DFT results

r2SCAN+U gives monoclinic Ru2FeCuO6 (C2/m, #12) (remark: the magnetic order is undecided) a total magnetic moment of 2.02 μB per formula unit.

r2SCAN+rVV10 gives orthorhombic UI2Cl (Cmcm, #63) a total magnetic moment of 3.0 μB per formula unit.

HSE06 gives monoclinic CuNa2F4 (P21/c, #14) a total magnetic moment of 1.00 μB per formula unit.

r²SCAN gives orthorhombic PtNi (Pmma, #51) a total magnetic moment of 1.33 μB per formula unit.

r2SCAN+D4 gives orthorhombic Sc2La2TeSe5 (Amm2, #38) a total magnetic moment of 0.00 μB per formula unit.

SOGGA gives Mn2FeGe3 (Cmmm) a total magnetic moment of 5.40 μB per formula unit.

GGA-PBE predicts that orthorhombic Li5Cu2O8 (Amm2, #38) has a total magnetic moment of 0.58 μB per formula unit.

HSE06+D3 predicts that cubic gadolinium arsenide (GdAs) (Fm-3m, #225) (remark: in its own antiferromagnetic order) has a total magnetic moment of 0.00 μB per formula unit.

r²SCAN predicts that hexagonal AlMn2MoTi2C4 (P-6m2, #187) has a total magnetic moment of 0.00 μB per formula unit.

r²SCAN predicts that hexagonal barium germanate (BaGeO3) (P63cm, #185) has a total magnetic moment of 0.00 μB per formula unit.